| compound | symmetry | theory | remark | net magnetic moment [μB/formula unit] |
|---|---|---|---|---|
| Mg9Ni7Sn8 | F-43m | DFT (r2SCAN) | - | 0.00 |
| CuHoS2 | Pnma | hybrid DFT (HSE06) | not the ground state | 4.0 |
| La2MnAgC | P4/mmm | DFT (r2SCAN) | - | 0.00 |
| Ba2FeN3 | Cmce | DFT (r2SCAN) | the magnetic order is undecided | 2.98 |